{"formula": "monoclinic Ag₂GaAlO₄ (silver gallium aluminum oxide)", "sg": "P2/c, monoclinic", "xc": "HSE06", "calculated minimum direct energy gap [eV]": 2.45, "calculated band-gap energy (incl. SOC) [eV]": 2.44}
{"formula": "orthorhombic SrAu₂F₈ (strontium gold fluoride)", "sg": "Pnnm, orthorhombic", "xc": "HSE06", "calculated minimum direct energy gap [eV]": 4.76, "calculated band-gap energy (incl. SOC) [eV]": 4.56, "calculated Eg^dir (with SOC) [eV]": 4.60}
{"formula": "tetragonal CrSnMoO₆ (chromium tin molybdenum oxide)", "sg": "P4₂nm, tetragonal", "xc": "HSE06", "calculated minimum direct energy gap [eV]": 1.89}
{"formula": "orthorhombic Rb₂NbI₂Cl₄", "sg": "Fmmm, orthorhombic", "xc": "HSE06", "calculated minimum direct energy gap [eV]": 1.46}
{"formula": "SrCeAg2Br8", "sg": "P-1", "xc": "HSE06", "calculated minimum direct energy gap [eV]": 1.52, "calculated band-gap energy (incl. SOC) [eV]": 1.45}
{"formula": "Rb3Ce2ScS6", "sg": "C2/m", "xc": "r2SCAN+rVV10", "calculated minimum direct energy gap [eV]": 0.62}
{"formula": "C4H6ClN3O5", "sg": "Pca21", "xc": "HSE06", "calculated minimum direct energy gap [eV]": 4.74, "calculated band-gap energy (incl. SOC) [eV]": 4.74}
{"formula": "monoclinic (H₃O)₂LiTiF₆", "sg": "C2/m, monoclinic", "xc": "HSE06", "calculated minimum direct energy gap [eV]": 3.55}
{"formula": "cubic TiP₂O₇", "sg": "Pa-3, cubic", "xc": "r2SCAN", "calculated minimum direct energy gap [eV]": 3.35}
{"formula": "rhombohedral NaCd₄As₃ (sodium cadmium arsenide)", "sg": "R-3m, rhombohedral", "xc": "HSE06", "calculated minimum direct energy gap [eV]": 0.07, "calculated band-gap energy (incl. SOC) [eV]": 0.00}
{"formula": "monoclinic TaCl₄ (tantalum chloride)", "sg": "C2/m, monoclinic", "xc": "HSE06", "calculated minimum direct energy gap [eV]": 2.15, "calculated band-gap energy (incl. SOC) [eV]": 2.09, "calculated Eg^dir (with SOC) [eV]": 2.13}
{"formula": "tetragonal Ag₂InGaS₄ (silver indium gallium sulfide)", "sg": "I-4, tetragonal", "xc": "r2SCAN", "calculated minimum direct energy gap [eV]": 1.16}